Calculated properties

Pd2SeS3 (P2_1, no. 4) by DFT (r2SCAN) => cell volume V 250.7 Å³, number of formula units Z 2
AlB3As4 (R3m, no. 160) by PET-MAD-S 1.6 (machine-learned potential) => unit-cell volume (hexagonal axes, 24 atoms) 378.9 Å³, volume per atom 15.79 Å³
Mo2S3Se (P3m1, no. 156) by PBE+D3(BJ) => conventional cell volume 107.0 Å³, number of formula units Z 1
FeNbI6 (P1, no. 1) by r2SCAN+U+rVV10 => unit cell volume (8 atoms) 289.0 Å³
gudmundite (FeSbS) by DFT-PBEsol => cell volume V 191.7 Å³, number of formula units Z 4
Au2CuPd2Sn (R3m, no. 160) by PET-MAD-S 1.6 (machine-learned potential) => unit cell volume (hexagonal axes, 18 atoms) 314.6 Å³, volume per atom 17.48 Å³
K2ZnSn2Se6 (P4/ncc) by r2SCAN0 => unit cell volume 1346 Å³, number of formula units Z 4, volume per atom 30.59 Å³
MgCd2ZnO4 (P3m1, no. 156) by DFT-PBE => conventional cell volume 115.9 Å³, number of formula units Z 1